Simulation summary

Tutton salt Tl$_{2}$Ni(SO$_{4}$)$_{2}$·6H$_{2}$O; r2SCAN+U shifted to the HSE06 gap; photon energy hν at the 1 per micron onset of direct absorption 5.99 eV; calculated absorption onset energy minus bandgap 0.10 eV; photon energy hν at the 10 per micron onset of direct absorption 6.73 eV; direct contribution to the absorption coefficient at 589 nm 0.00 per μm; ideal PCE at 0.5 μm absorber thickness (direct transitions only) 0.0 %